Simulation summary

DFT (r2SCAN) gives Cs2AuBiI6 [P4/mmm] a unit cell volume (10 atoms) of 451.1 Å³. DFT (r2SCAN) predicts that LaGaOTe₂ [No. 29] has a volume of the conventional unit cell of 511.8 Å³ and a number of formula units Z of 4. DFT (r2SCAN) gives tricopper silicide [No. 123] a unit-cell volume (4 atoms) of 46.49 Å³ and a volume per atom of 11.62 Å³. GFN1-xTB (tight binding) gives AlB5N6 [Cm] a unit cell volume (Z = 2) of 162.4 Å³. DFT (r2SCAN) predicts that Dy₂Ni₃Si₅ [No. 72] has a unit-cell volume (Z = 4) of 591.6 Å³. DFT (r2SCAN) gives GeNb₃N₄ [No. 164] a volume of the unit cell of 88.96 Å³ and a number of formula units Z of 1. SCAN predicts that YAuSi [No. 186] (remark: doubtful) has a volume of the unit cell of 122.2 Å³, a number of formula units Z of 2 and a volume per atom of 20.37 Å³. vdW-DF-C09 predicts that In₆N₄PAs [No. 156] has a volume of the unit cell (Z = 1) of 231.8 Å³. EAM (force field) predicts that Ta₂WMo₈ [No. 12] has a unit cell volume (Z = 2) of 352.3 Å³. DFT (PBEsol) predicts that BaPdGaSi₂ [No. 107] has a unit cell volume (Z = 2) of 200.4 Å³. SevenNet-0 (machine-learned potential) gives TaNbPt [No. 69] a unit-cell volume (Z = 8) of 423.2 Å³. DFT (PBEsol) predicts that CaCuO₂ [No. 123] has a conventional cell volume of 46.12 Å³ and a number of formula units Z of 1. DFT (PBE) gives MnNiAl2 [P4/mmm] a cell volume V (Z = 1) of 50.38 Å³. AM05 predicts that Rb₅CuBiSb [No. 160] has a cell volume (hexagonal axes) of 978.8 Å³ and a number of formula units Z of 3. r2SCAN+rVV10 gives platinum cobaltate [No. 166] a cell volume V (hexagonal axes, 12 atoms) of 121.6 Å³. hybrid DFT (HSE06) gives Co₃Si₂Ge₂ [No. 8] a cell volume V (Z = 2) of 180.5 Å³. DFT (r2SCAN) gives magnesium hydride [No. 61] a unit cell volume of 214.8 Å³ and a number of formula units Z of 8. DFT (r2SCAN) predicts that TiNbSb [No. 139] has a volume of the conventional unit cell (Z = 4) of 235.7 Å³. DFT (r2SCAN) predicts that CoCu₅AgBe₃ [No. 99] has a unit cell volume (Z = 1) of 106.8 Å³ and a volume per atom of 10.68 Å³. DFT (r2SCAN) gives Ti₈Hg [No. 139] a volume of the unit cell (18 atoms) of 315.2 Å³ and a volume per atom of 17.51 Å³. RPBE gives KSc₂TaO₆ [No. 99] a volume of the unit cell of 136.7 Å³, a number of atoms in the cell of 10 and a volume per atom of 13.67 Å³. MACE-MPA-0 (machine-learned potential) gives Pd8Al [I4/mmm] a unit cell volume of 273.6 Å³ and a number of formula units Z of 2. r2SCAN+D3(BJ) predicts that BiSbS3 [Cm] has a unit cell volume (Z = 4) of 512.5 Å³. rev-vdW-DF2 predicts that Ge₄S₂TeSe [No. 7] has a conventional cell volume of 377.6 Å³ and a number of formula units Z of 2.